compound & symmetry & functional & remark & result \\
\hline
CeFeGe₃ (cerium iron germanide) & No. 42 & r²SCAN & - & volume of the conventional unit cell 359.1 Å³; number of atoms in the cell 20 \\
Rb2PdS6 & Pccm & r²SCAN+rVV10 & - & unit-cell volume 474.7 Å³; number of atoms in the cell 18 \\
ordered PbZr₀.₅Ti₀.₅O₃ & No. 107 & PET-OMat-S (machine-learned potential) & - & unit cell volume (20 atoms) 282.6 Å³; volume per atom 14.13 Å³ \\
HfTi₂NbSi₈ (hafnium titanium niobium silicide) & No. 38 & PET-OMAD-S (machine-learned potential) & - & unit cell volume 349.6 Å³; number of atoms in the cell 24 \\
FeO & Cmcm & r²SCAN & doubtful: the cell's symmetry or starting geometry may have kept it from a lower structure & cell volume V 89.43 Å³; number of atoms in the cell 8 \\
BiCo₂GaO₅ (bismuth cobalt gallium oxide) & No. 14 & r²SCAN+U+rVV10 & - & volume of the conventional unit cell (36 atoms) 469.1 Å³ \\
Si & No. 206 & Tersoff (force field) & - & cell volume (16 atoms) 293.3 Å³ \\
RuNiAl2 & P4/mmm & PBEsol & - & cell volume 50.30 Å³; number of atoms in the cell 4 \\